Computed values

| Crystal | Functional | RPA bulk modulus [GPa] |
|---|---|---|
| rock-salt ScS | the RPA on the bulk modulus (on r2SCAN's orbitals) | 105 |